crystal  space group  method  result
orthorhombic Pd5Cu2In2  Cmcm  r²SCAN  unit cell volume (36 atoms) 546.5 Å³
cubic LaCoO3  -  PET-OMat-S (machine-learned potential)  unit cell volume (Z = 1) 56.60 Å³
hexagonal LiBeAs  P63mc  r²SCAN  unit cell volume (6 atoms) 80.30 Å³
tetragonal ScSF  P4/nmm  PET-OMAD-S+D3(BJ) (machine-learned potential)  unit cell volume 78.06 Å³; number of atoms in the cell 6
tetragonal NiBeZn2S4  I-42m  PBEsol  unit cell volume (Z = 2) 275.0 Å³
tetragonal LaCo2B2  I4/mmm  PBEsol  unit cell volume (Z = 2) 128.7 Å³
orthorhombic Ba2CaS3  Immm  PBEsol  unit cell volume (Z = 2) 343.5 Å³; volume per atom 28.63 Å³
Y4HfIn5  P4/mmm  r²SCAN  unit cell volume 254.8 Å³; number of formula units Z 1
GeSSe  I212121  PBE  unit cell volume 330.2 Å³; number of atoms in the cell 12; volume per atom 27.52 Å³
tetragonal Mn2Fe2PtZn  P4/nmm  r²SCAN  unit cell volume (Z = 2) 162.1 Å³
MgAl10O16  R3m  HSE06  unit cell volume (hexagonal axes) 750.1 Å³; number of atoms in the cell 81
In2NiSn  Fm-3m  PET-OMat-S (machine-learned potential)  unit cell volume (Z = 4) 351.6 Å³; volume per atom 21.97 Å³
orthorhombic Ti2NbFe  Cmmm  HSE06  unit cell volume (Z = 2) 120.5 Å³
tetragonal Be7Sn8GeAs16  I-4  r²SCANh  unit cell volume (Z = 2) 1453 Å³
Ba2SrHf3O9  P4/mmm  SevenNet-l3i5 (machine-learned potential)  unit cell volume 219.4 Å³; number of atoms in the cell 15
tetragonal BaMnAu2  P4/mmm  PBEsol  unit cell volume (Z = 1) 88.12 Å³; volume per atom 22.03 Å³
orthorhombic MgHgS2  Pmc21  AM05  unit cell volume (8 atoms) 193.3 Å³
monoclinic RbAlGeO4  Cc  PBE  unit cell volume 465.4 Å³; number of formula units Z 4; volume per atom 16.62 Å³
Sc2RuAu  Fm-3m  r²SCAN  unit cell volume 283.0 Å³; number of formula units Z 4
tetragonal Li2Cu2O(SO4)2  P42/m  r²SCAN+U  unit cell volume (30 atoms) 351.6 Å³
trigonal NbVN2  P3m1  PET-MAD-S 1.6 (machine-learned potential)  unit cell volume (Z = 1) 47.29 Å³
MgWO4  P-1  r²SCAN  unit cell volume 199.9 Å³; number of formula units Z 2
InS  R-3m  MACE-MPA-0+D3(BJ) (machine-learned potential)  unit cell volume (hexagonal axes) 325.2 Å³; number of formula units Z 6
tetragonal K2TlTaSe4  I-42m  TM  unit cell volume 488.6 Å³; number of atoms in the cell 16